First-principles data

PBE+D3(BJ) gives TaPtS4 [P2/m] a volume of the unit cell of 114.6 Å³ and a number of atoms in the cell of 6.